crystal & symmetry & theory & mean atomic volume [Å³/atom] \\
\hline
NaRa2O6I & Fm-3m & TM & 15 \\